Simulation summary

DFT (PBEsol) gives Rh3Co2 (space group R-3m) a conventional cell volume (hexagonal axes) of 187.4 Å³ and a number of atoms in the cell of 15.